{"compound": "hcp cadmium metal", "method": "DFT-LDA", "ρ0λ within the basal plane [10⁻¹⁶ Ω m²]": 11.80, "ρλ figure of merit for c-axis transport [10⁻¹⁶ Ω m²]": 12.14}
{"compound": "NiCu3", "space_group": "I4/mmm, tetragonal", "method": "r²SCAN+rVV10", "ρ0λ within the basal plane [10⁻¹⁶ Ω m²]": 8.536, "ρλ figure of merit for c-axis transport [10⁻¹⁶ Ω m²]": 7.306}
{"compound": "VPdAl2", "space_group": "P4/mmm, tetragonal", "method": "r2SCAN meta-GGA", "ρ0λ within the basal plane [10⁻¹⁶ Ω m²]": 12.29, "ρλ figure of merit for c-axis transport [10⁻¹⁶ Ω m²]": 10.43}